1. orthorhombic N2 Ta1 V1 (space group Pmm2, orthorhombic): PET-OMAD-S (machine-learned potential) cell volume V 38.32 Å³, number of atoms in the cell 4
2. tetragonal Ag1 Au1 Ge1 Se4 Zn1 (space group I4̄, tetragonal): DFT-PBEsol volume of the conventional unit cell 385.8 Å³, number of atoms in the cell 16
3. rhombohedral As1 Ga1 In1 N1 (space group R3m, rhombohedral): DFT-PBEsol volume of the unit cell (hexagonal axes, Z = 3) 224.2 Å³
4. cubic Cs1 P2 V1 (space group Fd3̄m, cubic): r2SCAN+D3(BJ)-ATM+SOC cell volume V 1026 Å³, number of formula units Z 8, volume per atom 32.06 Å³
5. tetragonal C1 O2 Sn2 (space group I4̄m2, tetragonal): DFT (LDA) volume of the unit cell (Z = 2) 138.1 Å³
6. monoclinic Ga1 In1 Se3 (space group P2₁/m, monoclinic): r2SCAN+rVV10 unit-cell volume 264.5 Å³, number of formula units Z 2
7. tetragonal Ga2 Ru1 V5 (space group P4̄m2, tetragonal): DFT-r2SCAN unit cell volume 106.4 Å³, number of formula units Z 1
8. NaCa2Al6 (space group P-3m1): DFT-r2SCAN unit cell volume 377.6 Å³, number of formula units Z 2, volume per atom 20.98 Å³
9. tetragonal As2 Mg1 Na2 Ni1 (space group P4/nmm, tetragonal): DFT-r2SCAN unit-cell volume 243.4 Å³, number of formula units Z 2, volume per atom 20.28 Å³
10. orthorhombic Ag1 Mo1 (space group Cmmm, orthorhombic): TPSS (remark: doubtful: it relaxed to a cell whose proportions differ from the given one's by over 8%) unit cell volume 64.19 Å³, number of formula units Z 2
11. rhombohedral Ga4 P4 S1 Zn1 (space group R3m, rhombohedral): r2SCAN+SOC unit cell volume (hexagonal axes) 604.8 Å³, number of formula units Z 3
12. rhombohedral C1 N1 Nb1 Ti1 (space group R3m, rhombohedral): SCAN cell volume (hexagonal axes, 12 atoms) 124.8 Å³
13. BaAl2Si2O8 (space group P21/c): DFT-r2SCAN unit cell volume (52 atoms) 748.8 Å³, volume per atom 14.40 Å³
14. monoclinic B3 N4 Ti1 (space group Pm, monoclinic): PET-MAD-S 1.6 (machine-learned potential) conventional cell volume (8 atoms) 62.29 Å³
15. tetragonal C2 Ge1 Si1 (space group P4̄m2, tetragonal): DFT-PBE volume of the conventional unit cell 45.28 Å³, number of formula units Z 1
16. rhombohedral Cd1 Hg1 O2 (space group R3̄m, rhombohedral): r2SCAN+rVV10 volume of the unit cell (hexagonal axes) 193.4 Å³, number of formula units Z 3